Simulation summary

[PBEsol] LaAuO3 (Pbcm, #57): cell volume (20 atoms) = 296.0 Å³
[r2SCAN+SOC] CuPo (F-43m, #216): volume of the unit cell (8 atoms) = 224.6 Å³